DFT results

## AuPt₄Sr₂Ge₃ in #115
DFT (r2SCAN) results
density of states at the Fermi energy including spin-orbit interaction: 0.46 per eV per atom

## Au₅AgGe in #123
DFT (r2SCAN) results
density of states at the Fermi energy including spin-orbit interaction: 0.29 per eV per atom

## RuHf₂Si₂ in #127
DFT (r2SCAN) results
density of states at the Fermi energy including spin-orbit interaction: 0.30 per eV per atom
cohesive energy with SOC: 6.42 eV atom⁻¹

## Tl3Sc3HfTe8 in R-3m
r2SCAN+rVV10 results
density of states at the Fermi energy including spin-orbit interaction: 0.012 per eV per atom

## InAuNiSc in #216
DFT (r2SCAN) results
density of states at the Fermi energy including spin-orbit interaction: 0.55 per eV per atom

## RhTaTi₃ in #12
DFT (r2SCAN) results
density of states at the Fermi energy including spin-orbit interaction: 1.03 per eV per atom
cohesive energy with SOC: 5.70 eV atom⁻¹

## Al₂Pt₂MgSr in #164
DFT (r2SCAN) results
density of states at the Fermi energy including spin-orbit interaction: 0.42 per eV per atom

## Zn₂AuHf in #216
DFT (r2SCAN) results
density of states at the Fermi energy including spin-orbit interaction: 0.30 per eV per atom

## Ta4Mo in I4/mmm
DFT (r2SCAN) results
density of states at the Fermi energy including spin-orbit interaction: 1.09 per eV per atom

## GaAuPt₂ in #123
DFT (r2SCAN) results
density of states at the Fermi energy including spin-orbit interaction: 0.14 per eV per atom

## AuAg₁₄Pd in #38
DFT (r2SCAN) results
density of states at the Fermi energy including spin-orbit interaction: 0.30 per eV per atom

## BaAu2Ge in I-4m2
DFT (r2SCAN) results
density of states at the Fermi energy including spin-orbit interaction: 0.32 per eV per atom